DFT results

Calculations on a hexagonal MnAl$_3$(0001) slab [#187] (slab: large) with r²SCAN yield a chlorine adsorption energy calculated with the r²SCAN functional of -1.975 eV.